First-principles data

Formula, Space group, Theory, Result
monoclinic Ta4P4TeSe3, "C2, no. 5", PET-MAD-S 1.6 (machine-learned potential), volume of the conventional unit cell (24 atoms) 430.1 Å³; volume per atom 17.92 Å³
orthorhombic YSc5Fe10Be2, "Imm2, no. 44", DFT (r2SCAN), unit cell volume (36 atoms) 527.0 Å³; volume per atom 14.64 Å³
monoclinic Ca2Pd2Au3, "C2/m, no. 12", DFT (r2SCAN), unit cell volume (Z = 2) 283.3 Å³; volume per atom 20.24 Å³
monoclinic Na2WO4, "C2/c, no. 15", r²SCAN+rVV10, volume of the conventional unit cell (Z = 4) 343.6 Å³; volume per atom 12.27 Å³